Calculated properties

HSE06+SOC run on half-Heusler HfIrSb, electrons in the conduction band finished: Seebeck coefficient at 900 K and a carrier concentration of 1e+18 cm⁻³ = -538 μV K⁻¹, Seebeck coefficient at 900 K and a carrier concentration of 1e+19 cm⁻³ = -346 μV K⁻¹, Seebeck coefficient at 900 K and a carrier concentration of 1e+20 cm⁻³ = -198 μV K⁻¹, Seebeck coefficient at 900 K and a carrier concentration of 1e+21 cm⁻³ = -164 μV K⁻¹